r²SCAN+rVV10 run on C5H7N3 [P2_12_12_1] finished: electron mass (along a) = 1.6 m_e, electron mass (along b) = 13 m_e, electron mass (along c) = 29 m_e
r2SCAN run on TlZrS2F [P2_1/m] finished: electron mass (along b) = 0.40 m_e, electron mass (at 3° from c) = 1.7 m_e, electron mass (at 3° from the normal to the bc plane) = 23 m_e